Simulation summary

Zr6C2O3N [C2/m, no. 12] was studied in r2SCAN, where its electric field gradient Vzz at C equals 0.44 ×10²¹ V/m², its asymmetry parameter of the electric field gradient at C equals 0.01, its electric field gradient Vzz at N equals 1.05 ×10²¹ V/m², its asymmetry parameter of the electric field gradient at N equals 0.01, its magnitude of the N quadrupole coupling constant equals 0.519 MHz and its highest nuclear quadrupole resonance frequency of nitrogen equals 0.390 MHz.
Within r2SCAN, KP4N7 [Pnma] is found to have an electric field gradient Vzz at K of -1.72 ×10²¹ V/m², an asymmetry parameter of the electric field gradient at K of 0.15, a magnitude of the K quadrupole coupling constant of 2.50 MHz and a highest nuclear quadrupole resonance frequency of potassium of 1.26 MHz.
CeFeCl6 [C2/m] was studied in r2SCAN+U+rVV10, where its electric field gradient Vzz at Fe equals 20.0 ×10²¹ V/m² and its asymmetry parameter of the electric field gradient at Fe equals 0.13.
Within r2SCAN+U+rVV10, Na2AgMnBr6 [P1, no. 1] is found to have an electric field gradient Vzz at Ag of -1.57 ×10²¹ V/m², an asymmetry parameter of the electric field gradient at Ag of 0.20, an electric field gradient Vzz at Mn of -0.89 ×10²¹ V/m², an asymmetry parameter of the electric field gradient at Mn of 0.22, a magnitude of the Mn quadrupole coupling constant of 7.14 MHz and a highest nuclear quadrupole resonance frequency of manganese of 2.12 MHz.
Within r2SCAN, IrAg2Sn8 [P-1, no. 2] is found to have an electric field gradient Vzz at Ag of 3.80 ×10²¹ V/m² and an asymmetry parameter of the electric field gradient at Ag of 0.34.
Ag2MnCl6 [R-3] was studied in r2SCAN+U+rVV10, where its electric field gradient Vzz at Ag equals 7.35 ×10²¹ V/m², its asymmetry parameter of the electric field gradient at Ag equals 0.00, its electric field gradient Vzz at Mn equals 0.087 ×10²¹ V/m², its asymmetry parameter of the electric field gradient at Mn equals 0.00, its magnitude of the Mn quadrupole coupling constant equals 0.693 MHz and its highest nuclear quadrupole resonance frequency of manganese equals 0.208 MHz.
Within r2SCAN+rVV10, SrAcAgSe3 [P2_1/m, no. 11] is found to have an electric field gradient Vzz at Ac of -6.05 ×10²¹ V/m² and an asymmetry parameter of the electric field gradient at Ac of 0.11.
Within r2SCAN, horváthite-(Y) (NaY(CO3)F2) is found to have an electric field gradient Vzz at C of 2.87 ×10²¹ V/m², an asymmetry parameter of the electric field gradient at C of 0.15, an electric field gradient Vzz at F of 2.00 ×10²¹ V/m² and an asymmetry parameter of the electric field gradient at F of 0.75.
Within r2SCAN, Sr2Mg(OH)6 [P2_1/c, no. 14] is found to have an electric field gradient Vzz at Sr of -2.79 ×10²¹ V/m², an asymmetry parameter of the electric field gradient at Sr of 0.49, a magnitude of the Sr quadrupole coupling constant of 20.6 MHz, a highest nuclear quadrupole resonance frequency of strontium of 3.37 MHz, an electric field gradient Vzz at Mg of 1.59 ×10²¹ V/m² and an asymmetry parameter of the electric field gradient at Mg of 0.65.
Within r2SCAN, SrNbVO6 [P3, no. 143] is found to have an electric field gradient Vzz at Sr of -3.16 ×10²¹ V/m², an asymmetry parameter of the electric field gradient at Sr of 0.00, a magnitude of the Sr quadrupole coupling constant of 23.3 MHz, a highest nuclear quadrupole resonance frequency of strontium of 3.89 MHz, an electric field gradient Vzz at Nb of 7.87 ×10²¹ V/m² and an asymmetry parameter of the electric field gradient at Nb of 0.00.
Nb2AsS10 [P2_12_12, no. 18] was studied in r2SCAN+rVV10, where its electric field gradient Vzz at As equals -6.09 ×10²¹ V/m², its asymmetry parameter of the electric field gradient at As equals 0.92, its magnitude of the As quadrupole coupling constant equals 45.8 MHz and its highest nuclear quadrupole resonance frequency of arsenic equals 25.9 MHz.
Within r2SCAN, Pd4CuSb [C2/m, no. 12] is found to have an electric field gradient Vzz at Cu of 3.80 ×10²¹ V/m², an asymmetry parameter of the electric field gradient at Cu of 0.77, a magnitude of the Cu quadrupole coupling constant of 20.2 MHz, a highest nuclear quadrupole resonance frequency of copper of 11.1 MHz, an electric field gradient Vzz at Sb of 5.03 ×10²¹ V/m² and an asymmetry parameter of the electric field gradient at Sb of 0.13.
TlPaGeO5 [C2/c, no. 15] was studied in r2SCAN, where its electric field gradient Vzz at Tl equals 11.9 ×10²¹ V/m², its asymmetry parameter of the electric field gradient at Tl equals 0.78, its electric field gradient Vzz at Pa equals 48.4 ×10²¹ V/m², its asymmetry parameter of the electric field gradient at Pa equals 0.22, its electric field gradient Vzz at Ge equals -1.52 ×10²¹ V/m² and its asymmetry parameter of the electric field gradient at Ge equals 0.73.
BaCa2F6 [C2/m] was studied in r2SCAN, where its electric field gradient Vzz at Ba equals -10.9 ×10²¹ V/m², its asymmetry parameter of the electric field gradient at Ba equals 0.94, its magnitude of the Ba quadrupole coupling constant equals 61.9 MHz, its highest nuclear quadrupole resonance frequency of barium equals 35.2 MHz, its electric field gradient Vzz at Ca equals -2.08 ×10²¹ V/m² and its asymmetry parameter of the electric field gradient at Ca equals 0.51.
Within r2SCAN+rVV10, P2Te [C2/m] is found to have an electric field gradient Vzz at Te of -61.4 ×10²¹ V/m² and an asymmetry parameter of the electric field gradient at Te of 0.02.
Within r2SCAN, Y2NiZnSi2 [Pmm2, no. 25] is found to have an electric field gradient Vzz at Ni of 2.08 ×10²¹ V/m², an asymmetry parameter of the electric field gradient at Ni of 0.13, a magnitude of the Ni quadrupole coupling constant of 8.13 MHz, a highest nuclear quadrupole resonance frequency of nickel of 4.08 MHz, an electric field gradient Vzz at Zn of 2.98 ×10²¹ V/m² and an asymmetry parameter of the electric field gradient at Zn of 0.32.